When Cr3NbV2N6 (P3m1, trigonal) is calculated with DFT-PBEsol (remark: doubtful), the volume of the conventional unit cell is 106.0 Å³ and the number of formula units Z is 1.

When ScTi2B4 (Immm, orthorhombic) is calculated with r2SCAN+rVV10+SOC, the volume of the conventional unit cell (Z = 2) is 144.1 Å³.

When Ca2NpTcN5 (Cmc21, orthorhombic) is calculated with DFT-r2SCAN, the volume of the conventional unit cell (36 atoms) is 491.4 Å³ and the volume per atom is 13.65 Å³.

We ran LAK on AgGaSe2 (P-4m2, tetragonal) and found that its volume of the conventional unit cell (Z = 1) is 105.0 Å³.

We ran PET-OMAD-S (machine-learned potential) on Mg3Zn3Se5Te (P3m1, trigonal) and found that its volume of the conventional unit cell (Z = 1) is 302.3 Å³.

When SrLaAlTiO6 (P4mm, tetragonal) is calculated with DFT-HSE06, the volume of the conventional unit cell (10 atoms) is 113.4 Å³ and the volume per atom is 11.34 Å³.

We ran r2SCAN+rVV10 on KTiF4 (P4/mmm) and found that its volume of the conventional unit cell is 98.58 Å³ and its number of atoms in the cell is 6.

We ran r2SCAN+U on SrMn23F48 (P1, triclinic) and found that its volume of the conventional unit cell (Z = 1) is 941.8 Å³.